According to r2SCAN and r2SCAN+rVV10, K2AgNbS4 in Fddd (remark: has imaginary modes) has an electronic part of the relative permittivity (εel) of 4.23, an optical index n of 2.06, a birefringence of 0.300, a below-gap reflectance of 0.120, an electronic dipole polarizability of 26.7 Å³ per formula unit and a max. polar LO freq. of 448 cm⁻¹.
According to r²SCAN, Ca4LaO(BO3)3 (lanthanum calcium oxoborate) in Cm has an electronic part of the relative permittivity (εel) of 3.05, an ionic contribution to the dielectric constant of 8.34, an optical index n of 1.75, a birefringence of 0.033, a below-gap reflectance of 0.074 and an electronic dipole polarizability of 22.5 Å³ per formula unit.
At the r²SCAN level, Ba2YBiO6 in C2/m shows an electronic part of the relative permittivity (εel) of 4.36, an ionic contribution to the dielectric constant of 18.5, an optical index n of 2.09, a birefringence of 0.016, a below-gap reflectance of 0.124 and an electronic dipole polarizability of 20.0 Å³ per formula unit.
According to r²SCAN, xenotime thulium(III) phosphate has an electronic part of the relative permittivity (εel) of 3.11, an ionic contribution to the dielectric constant of 5.37, an optical index n of 1.76, a birefringence of 0.093, a below-gap reflectance of 0.077 and an electronic dipole polarizability of 6.79 Å³ per formula unit. In experiments on it, the refractive index is 1.849 (at 589 nm, along c).
According to r2SCAN+U and HSE06, BaMo(BO3)2 in P-1 has an electronic part of the relative permittivity (εel) of 3.50, an ionic contribution to the dielectric constant of 8.05, an optical index n of 1.87, a birefringence of 0.228, a below-gap reflectance of 0.092 and an electronic dipole polarizability of 13.8 Å³ per formula unit.
At the r²SCAN level, TbWO4Br in P-1 shows an electronic part of the relative permittivity (εel) of 3.61, an optical index n of 1.90, a birefringence of 0.099, a below-gap reflectance of 0.096 and an electronic dipole polarizability of 14.0 Å³ per formula unit.
According to r2SCAN with spin-orbit coupling, weissbergite (TlSbS2) in P-1 (on the r2SCAN+rVV10 structure) (remark: by independent particles and with the shift to HSE06's gap) has an electronic part of the relative permittivity (εel) of 9.57. Measurements on TlSbS2 (P-1) find an electronic permittivity of 10.732 (300 K, refractive index dispersion).
According to HSE06, CaPdF4 in I4/mcm has an electronic part of the relative permittivity (εel) of 2.54, an optical index n of 1.59, a birefringence of 0.059, a below-gap reflectance of 0.053 and an electronic dipole polarizability of 6.53 Å³ per formula unit.
According to r2SCAN and r2SCAN+rVV10, Ba4GeP4 in P-43n has an electronic part of the relative permittivity (εel) of 7.92, an ionic contribution to the dielectric constant of 10.5, an optical index n of 2.81, a birefringence of 0.000, a below-gap reflectance of 0.226 and an electronic dipole polarizability of 46.8 Å³ per formula unit.
At the r2SCAN and HSE06 level, EuYSi4N7 in P63mc (remark: has imaginary modes) shows an electronic part of the relative permittivity (εel) of 4.79, an optical index n of 2.19, a birefringence of 0.002, a below-gap reflectance of 0.139, an electronic dipole polarizability of 20.4 Å³ per formula unit and a max. polar LO freq. of 1072 cm⁻¹.
According to HSE06, RbLuSe2 in R-3m has an electronic part of the relative permittivity (εel) of 4.90, an optical index n of 2.21, a birefringence of 0.230, a below-gap reflectance of 0.143 and an electronic dipole polarizability of 15.6 Å³ per formula unit.
At the HSE06 level, Ba3Mn2PtO9 in R-3m shows an electronic part of the relative permittivity (εel) of 5.26, an optical index n of 2.29, a birefringence of 0.365, a below-gap reflectance of 0.154 and an electronic dipole polarizability of 28.3 Å³ per formula unit.
According to r²SCAN, AgZn2F5 in Cmcm has an electronic part of the relative permittivity (εel) of 2.59, an ionic contribution to the dielectric constant of 5.29, an optical index n of 1.61, a birefringence of 0.010, a below-gap reflectance of 0.055 and an electronic dipole polarizability of 8.51 Å³ per formula unit.
According to r²SCAN, MgSnF4 in P-1 has an electronic part of the relative permittivity (εel) of 2.91, an ionic contribution to the dielectric constant of 22.6, an optical index n of 1.70, a birefringence of 0.134, a below-gap reflectance of 0.068 and an electronic dipole polarizability of 7.44 Å³ per formula unit.
According to r²SCAN, La2CuS4 in P2_1/c has an electronic part of the relative permittivity (εel) of 7.61, an ionic contribution to the dielectric constant of 15.0, an optical index n of 2.76, a birefringence of 0.060, a below-gap reflectance of 0.219 and an electronic dipole polarizability of 25.5 Å³ per formula unit.
According to r2SCAN+rVV10 and PBEsol+U, Ba3AgUS6 in R-3c has an electronic part of the relative permittivity (εel) of 6.40, an ionic contribution to the dielectric constant of 8.95, an optical index n of 2.53, a birefringence of 0.113, a below-gap reflectance of 0.188 and an electronic dipole polarizability of 45.9 Å³ per formula unit.